Computed values

* monoclinic La2MnO6V [P2_1/c]: r2SCAN+U cell volume V (Z = 2) 250.4 Å³, volume per atom 12.52 Å³